r2SCAN run on CaPtAs (space group I41md) finished: total magnetic moment = 0.00 μB/formula unit
r2SCAN run on Nb6Mo5Pt (space group Immm, orthorhombic) finished: total spin moment = 0.00 μB/formula unit
r2SCAN run on γ-LiBO2 finished: magnetic moment = 0.00 μB/formula unit
PBEsol run on CoNi2Zn (space group I4/mmm) finished: net moment per formula unit = 2.29 μB
r2SCANh run on GeWO4 (space group P213) finished: total spin moment = 0.00 μB per formula unit
r2SCAN run on Ir3Se8 (space group R-3, rhombohedral) finished: magnetic moment = 0.00 μB per formula unit
r2SCAN run on MoFe4Pt5 (space group P4/mmm, tetragonal) finished: magnetic moment = 0.00 μB/formula unit
PBE+U run on Li3Cr2SbO6 (space group C2/m) finished: net moment = 0.00 μB/formula unit
r2SCAN+rVV10 run on LiTlHPO3 (space group P3, trigonal) finished: net moment per formula unit = 0.00 μB
HSE06+D3(BJ) run on ErOF (space group R-3m, rhombohedral) (remark: other calculations of this phase find no net moment) finished: magnetic moment per formula unit = 3.0 μB
HSE06 run on Y3C2Cl (space group P-3m1, trigonal) finished: net magnetic moment = 0.00 μB per formula unit
r2SCAN+rVV10 run on Li2HfZrSb2 (space group P-4m2, tetragonal) finished: net moment per formula unit = 0.00 μB
r2SCAN+rVV10 run on VO(AsO4) (space group Cc, monoclinic) finished: total spin moment = 0.00 μB/formula unit
HSE06 run on Fe2Si (space group P-3m1) (remark: other calculations of this phase find no net moment) finished: total magnetic moment = 4.41 μB/formula unit
PBEsol run on L12 USn3 (remark: not the ground state; doubtful) finished: net magnetic moment = 1.24 μB per formula unit
r2SCAN+rVV10 run on CsSnCl3 (space group Pnma, orthorhombic) finished: net magnetic moment = 0.00 μB per formula unit
PBE run on V2Se5 (space group Cmmm, orthorhombic) (remark: another spin order may be lower) finished: total magnetic moment per formula unit = 0.94 μB
r2SCAN+rVV10 run on PtNi3O6 (space group R3, rhombohedral) (remark: not the ground state) finished: net moment per formula unit = 4.0 μB
HSE06 run on BaCdAl4O8 (space group P-31m) finished: total magnetic moment per formula unit = 0.00 μB
r2SCAN run on Ca2ZrTiO6 (space group R3, rhombohedral) finished: total spin moment per formula unit = 0.00 μB
r2SCAN run on Gd2S3 (space group Pnma) (remark: other calculations of this phase find no net moment) finished: magnetic moment per formula unit = 14.0 μB
r2SCAN+D4 run on BiScAlTe3 (space group R-3m) finished: total magnetic moment = 0.00 μB per formula unit
r2SCAN run on Na2PdH4 (space group I4/mmm, tetragonal) finished: magnetic moment = 0.00 μB per formula unit
r2SCANh run on alpha-LiNbWO6 finished: net moment per formula unit = 0.00 μB
r2SCAN run on Ni2Sn5 (space group I4/mmm) finished: magnetic moment = 0.00 μB per formula unit
r2SCAN run on PdGeS (space group R3, rhombohedral) finished: net magnetic moment = 0.00 μB/formula unit
r2SCAN run on BaBe4O5 (space group Cmcm, orthorhombic) finished: M_tot per f.u. = 0.00 μB
PBE+U run on NaMnHf2F11 (space group C2/m, monoclinic) (remark: another spin order may be lower) finished: net magnetic moment = 5.00 μB per formula unit
r2SCAN+rVV10 run on Zr4O (space group R-3, rhombohedral) finished: total magnetic moment = 0.00 μB per formula unit
r2SCAN run on InIrO4 (space group P21/c, monoclinic) finished: total magnetic moment = 0.00 μB/formula unit
r2SCAN+U run on NiGa2O4 (space group P4122, tetragonal) finished: net magnetic moment = 0.00 μB per formula unit
HSE06 run on CaCl2 (space group C2/m) finished: magnetic moment per formula unit = 0.00 μB